Calculations on intermetallic TiPtZnIn [F-43m] with optB88-vdW yield a mean Fermi velocity of 3.454 10⁵ m/s.